First-principles data

Compound, Space group, Theory, Result
In9Na3K, Cmce, DFT-r2SCAN, energy of formation -0.3 eV per atom
Al6CuCa, P4/mmm, DFT-r2SCAN, quadrupole coupling size (Cu) 4.02 MHz; highest NQR line (Cu) 2.01 MHz